Al2BGa2P5 (No. 160) (R3m order with 14% unlike pairs) was studied in r²SCAN, where its E_rel (reference: R3m ordering, 43% unlike pairs) equals 1.314 meV per atom.